{"formula": "Al5Ni3IrRu", "sg": "P4mm", "xc": "PBEsol+DMFT", "calculated band gap Eg [eV]": 0.00}
{"formula": "CaNi3Cu2", "sg": "P6/mmm", "xc": "r2SCAN meta-GGA", "volume per atom [Å³ per atom]": 13.8}
{"formula": "Sc3RuIn3Sn2", "sg": "P-62m", "xc": "r2SCAN meta-GGA", "Im ε_inter at ħω = 0.5 eV": 15, "Im ε_inter at ħω = 0.75 eV": 25, "Im ε_inter at ħω = 1 eV": 28, "Im ε_inter at ħω = 1.25 eV": 19, "Im ε_inter at ħω = 1.5 eV": 21, "Im ε_inter at ħω = 2 eV": 19}
{"formula": "Sr2PbO4-type Mn2GeO4(101) slab", "case": "outermost layer O, subsurface O", "xc": "r2SCAN+U", "on-site magnetic moment μ of the outermost Mn atoms [Bohr magnetons]": 3.99}
{"formula": "La3Cu2In4", "sg": "C2/m", "xc": "r2SCAN meta-GGA", "N(EF) [per eV per atom]": 0.63}
{"formula": "AlNi6B2", "sg": "Immm", "xc": "r2SCAN meta-GGA", "Im ε_inter at ħω = 0.5 eV": 108, "Im ε_inter at ħω = 0.75 eV": 66, "Im ε_inter at ħω = 1 eV": 49, "Im ε_inter at ħω = 1.25 eV": 32, "Im ε_inter at ħω = 1.5 eV": 25, "Im ε_inter at ħω = 2 eV": 22}
{"formula": "CaMg2Au2In2", "sg": "R-3m", "xc": "r2SCAN meta-GGA", "DOS at EF with SOC [per eV per atom]": 0.36}
{"formula": "AlPd2Zr2Sb", "sg": "I-42d", "case": "hole-type charge carriers", "xc": "r2SCAN + spin-orbit coupling", "remark": "The undoped crystal's own electrons and holes change the coefficient by 10 μV/K or more up to 10¹⁹ per cm³ at 600 K and up to 10²⁰ at 900 K, and the second set's often at heavier doping and lower temperature too. Those values, of which some even have their sign reversed, hang on the gap, and on giving electrons and holes the same relaxation time. HSE06 gives these bands a gap of 0.79 eV", "maximum power factor divided by relaxation time at 300 K [×10¹⁰ W/(m K² s)]": 24, "maximum power factor divided by relaxation time at 600 K [×10¹⁰ W/(m K² s)]": 40, "maximum power factor divided by relaxation time at 900 K [×10¹⁰ W/(m K² s)]": 46}